With DFT (PBEsol), we obtain for CuPbSb (P2_13, No. 198) a volume of the conventional unit cell of 277.3 Å³ and a number of formula units Z of 4.